Computed values

LiSr3TcO6 (space group R-3c) was studied in r²SCAN shifted to the HSE06 gap, where its direct-transition absorption onset at α = 10 × 10⁴ cm⁻¹ equals 1.78 eV and its ideal solar cell efficiency for a 0.5 μm thick absorber with direct absorption only equals 21.4 %.
Fr2B12H12 (space group Fm-3) was studied in r²SCAN shifted to the HSE06 gap, where its direct-transition absorption onset at α = 10 × 10⁴ cm⁻¹ equals 7.32 eV, its 589 nm absorption coefficient due to k-conserving transitions equals 0.00 per μm and its ideal solar cell efficiency for a 0.5 μm thick absorber with direct absorption only equals 0.0 %.
Ba2NiWO6 (space group Fm-3m) was studied in r²SCAN+U shifted to the HSE06 gap, where its direct-transition absorption onset at α = 10 × 10⁴ cm⁻¹ equals 4.96 eV, its 589 nm absorption coefficient due to k-conserving transitions equals 0.00 per μm and its ideal solar cell efficiency for a 0.5 μm thick absorber with direct absorption only equals 0.0 %.
Within r²SCAN shifted to the HSE06 gap, Sr6Ir5O15 (space group R32) is found to have a direct-transition absorption onset at α = 10 × 10⁴ cm⁻¹ of 1.90 eV and an ideal solar cell efficiency for a 0.5 μm thick absorber with direct absorption only of 25.7 %.
Within r²SCAN shifted to the HSE06 gap, Sr6TiO8 (space group Fm-3m) is found to have a direct-transition absorption onset at α = 10 × 10⁴ cm⁻¹ of 4.93 eV, a 589 nm absorption coefficient due to k-conserving transitions of 0.00 per μm and an ideal solar cell efficiency for a 0.5 μm thick absorber with direct absorption only of 0.0 %.
FeV2O5 (space group Cmcm) was studied in r²SCAN+U shifted to the HSE06 gap, where its direct-transition absorption onset at α = 10 × 10⁴ cm⁻¹ equals 1.57 eV and its ideal solar cell efficiency for a 0.5 μm thick absorber with direct absorption only equals 26.3 %.
BaCaZrSnO6 (space group F-43m) was studied in r²SCAN shifted to the HSE06 gap, where its direct-transition absorption onset at α = 10 × 10⁴ cm⁻¹ equals 6.35 eV, its 589 nm absorption coefficient due to k-conserving transitions equals 0.00 per μm and its ideal solar cell efficiency for a 0.5 μm thick absorber with direct absorption only equals 0.0 %.
double perovskite barium magnesium tungstate was studied in r²SCAN shifted to the HSE06 gap, where its direct-transition absorption onset at α = 10 × 10⁴ cm⁻¹ equals 4.95 eV, its 589 nm absorption coefficient due to k-conserving transitions equals 0.00 per μm and its ideal solar cell efficiency for a 0.5 μm thick absorber with direct absorption only equals 0.0 %.
Within r²SCAN shifted to the HSE06 gap, BaSrHfSnO6 (space group F-43m) is found to have a direct-transition absorption onset at α = 10 × 10⁴ cm⁻¹ of 6.82 eV, a 589 nm absorption coefficient due to k-conserving transitions of 0.00 per μm and an ideal solar cell efficiency for a 0.5 μm thick absorber with direct absorption only of 0.0 %.
cubic cesium lead trifluoride was studied in r²SCAN shifted to the HSE06 gap, where its direct-transition absorption onset at α = 10 × 10⁴ cm⁻¹ equals 4.70 eV, its 589 nm absorption coefficient due to k-conserving transitions equals 0.00 per μm and its ideal solar cell efficiency for a 0.5 μm thick absorber with direct absorption only equals 0.2 %.
Within r²SCAN+rVV10 shifted to the HSE06 gap, NiC8H12S4 (space group P-1) is found to have a direct-transition absorption onset at α = 10 × 10⁴ cm⁻¹ of 0.94 eV and an ideal solar cell efficiency for a 0.5 μm thick absorber with direct absorption only of 19.6 %.
Within r²SCAN+rVV10 shifted to the HSE06 gap, Cs2NaGdI6 (space group Fm-3m) is found to have a direct-transition absorption onset at α = 10 × 10⁴ cm⁻¹ of 5.00 eV, a 589 nm absorption coefficient due to k-conserving transitions of 0.00 per μm and an ideal solar cell efficiency for a 0.5 μm thick absorber with direct absorption only of 0.0 %.
Within r²SCAN+U shifted to the HSE06 gap, Cs2TlVF6 (space group R-3m) is found to have a direct-transition absorption onset at α = 10 × 10⁴ cm⁻¹ of 7.36 eV, a 589 nm absorption coefficient due to k-conserving transitions of 0.00 per μm and an ideal solar cell efficiency for a 0.5 μm thick absorber with direct absorption only of 0.1 %.
calcium metatantalate (space group Fm-3m) was studied in r²SCAN shifted to the HSE06 gap, where its direct-transition absorption onset at α = 10 × 10⁴ cm⁻¹ equals 4.60 eV, its 589 nm absorption coefficient due to k-conserving transitions equals 0.00 per μm and its ideal solar cell efficiency for a 0.5 μm thick absorber with direct absorption only equals 0.1 %.
YAlF6 (space group Fm-3m) was studied in r²SCAN shifted to the HSE06 gap, where its direct-transition absorption onset at α = 10 × 10⁴ cm⁻¹ equals 10.50 eV, its 589 nm absorption coefficient due to k-conserving transitions equals 0.00 per μm and its ideal solar cell efficiency for a 0.5 μm thick absorber with direct absorption only equals 0.0 %.
LiEu2(CN2)I3 (space group Fd-3m) was studied in r²SCAN shifted to the HSE06 gap, where its direct-transition absorption onset at α = 10 × 10⁴ cm⁻¹ equals 3.79 eV, its 589 nm absorption coefficient due to k-conserving transitions equals 0.00 per μm and its ideal solar cell efficiency for a 0.5 μm thick absorber with direct absorption only equals 2.2 %.
Rb2NpZrO6 (space group Fm-3m) was studied in r²SCAN shifted to the HSE06 gap, where its direct-transition absorption onset at α = 10 × 10⁴ cm⁻¹ equals 4.15 eV, its 589 nm absorption coefficient due to k-conserving transitions equals 0.00 per μm and its ideal solar cell efficiency for a 0.5 μm thick absorber with direct absorption only equals 0.0 %.
Na3Co(CO3)2Cl (space group Fd-3) was studied in r²SCAN+U shifted to the HSE06 gap, where its direct-transition absorption onset at α = 10 × 10⁴ cm⁻¹ equals 6.16 eV, its 589 nm absorption coefficient due to k-conserving transitions equals 0.00 per μm and its ideal solar cell efficiency for a 0.5 μm thick absorber with direct absorption only equals 0.0 %.
B1 table salt was studied in r²SCAN shifted to the HSE06 gap, where its direct-transition absorption onset at α = 10 × 10⁴ cm⁻¹ equals 7.19 eV, its 589 nm absorption coefficient due to k-conserving transitions equals 0.00 per μm and its ideal solar cell efficiency for a 0.5 μm thick absorber with direct absorption only equals 0.0 %.